SnPd5Ca (space group P4/mmm, No. 123) was studied in r2SCAN, where its bulk resistivity times mean free path along the axis where the product is largest equals 18.5 ×10⁻¹⁶ Ω m².